ZrTi3N4 (Cmmm, #65) / r2SCAN / a-axis resistivity at 300 K 21 uOhm cm / 300 K resistivity in the b direction 20 uOhm cm / resistivity ρc at T = 300 K 22 uOhm cm
WIr2Co (Amm2, #38) / WC / magnetic moment 0.15 μB/atom
Zr3N4 (R-3m, #166) / HSE06 / calculated direct band gap 2.09 eV / calculated band gap with SOC 1.92 eV; vs measured: Zr3N4 (cubic (c-Zr3N4), I-43d): band gap 1.6 eV; Zr3N4 (phase not stated): band gap 2.2 eV (approximate value)
Ta5Si3B (P63/mcm), (10-10) surface / r2SCAN / electron work function 4.69 eV
Mg2Rh4AlGe (P4/mmm, #123) / r2SCAN / formation energy per atom -0.80 eV atom⁻¹
monazite-type BiPO4, oxygen self-interstitial (O_i) / DD-RSH-CAM / transition level ε(0/2+) measured from the VBM 1.97 eV / transition level ε(0/2+) measured down from the CBM 4.51 eV / transition level ε(2-/0) measured from the VBM 3.65 eV / transition level ε(2-/0) measured down from the CBM 2.84 eV
Sr6N2Te3 (R-3c, #167) / r2SCAN+rVV10 / CBM effective mass 0.54 m_0
MgZn2As2 (P-3m1), electrons / r2SCAN + spin-orbit coupling (remark: The undoped crystal's own electrons and holes change the coefficient by 10 μV/K or more up to 10¹⁸ per cm³ at 600 K and up to 10¹⁹ at 900 K, and the second set's often at heavier doping and lower temperature too. Those values hang on the gap, and on giving electrons and holes the same relaxation time. r2SCAN usually makes a gap too narrow. HSE06 gives these bands a gap of 0.58 eV) / thermoelectric power (TEP) at 900 K with doping of 1e+18 per cubic centimetre -240 μV/K / thermoelectric power (TEP) at 900 K with doping of 1e+19 per cubic centimetre -306 μV/K / thermoelectric power (TEP) at 900 K with doping of 1e+20 per cubic centimetre -211 μV/K / thermoelectric power (TEP) at 900 K with doping of 1e+21 per cubic centimetre -83 μV/K
Ti6Fe5Co (Cmmm, #65) / r2SCAN / magnetization 0.080 T / spin polarization at EF 53 %
Tl5Se2Br (I4/mcm, #140) / r2SCAN+rVV10 / formation energy per atom -0.57 eV atom⁻¹; vs measured: formation enthalpy -384.3 kJ/mol, or -0.4979 eV/atom (298 K, EMF)
Bi2PdF8 (C2/m, #12) / r2SCAN+rVV10 / magnetic moment 0.00 μB/atom
CoRu2Ir3 (P21/m) / r2SCAN / Co 3d PDOS at EF (states/eV/Co atom) 1.00 / Ru 4d PDOS at EF (states/eV/Ru atom) 0.86 / Ir 5d PDOS at EF (states/eV/Ir atom) 0.61
Mn2Co2GeSi (Pmc21) / r2SCAN / volume scaling exponent of the magnetic moment 0.31 / bulk modulus 158 GPa
Na2Pb2InBr7 (Imm2, #44) / r2SCAN+rVV10 / Pb 6s orbital occupancy per atom 2.0 / occupied Pb 6s band centre relative to the VBM -6.90 eV / Pb 6p orbital occupancy per atom 1.4 / In 5s orbital occupancy per atom 2.0 / occupied In 5s band centre relative to the VBM -2.70 eV / In 5p orbital occupancy per atom 0.7
Mg4Nb2O9 (P-3c1), Mg vacancy / the study of a defect (r2SCAN, against HSE06's band edges, with one trapped carrier's self-interaction removed) / mid-gap defect formation energy in the most favourable chemical-potential limit 1.70 eV
TlAsTe2 (R3m) / r2SCAN+rVV10 / CBM effective mass 0.18 m_0